Calculated properties

When Al4SiO4 [Cmc2_1, No. 36] is calculated with SevenNet-l3i5 (machine-learned potential), the unit-cell volume is 572.8 Å³ and the number of atoms in the cell is 36.
We ran LAK on IrCu [R-3m] and found that its unit-cell volume (hexagonal axes, Z = 3) is 81.71 Å³.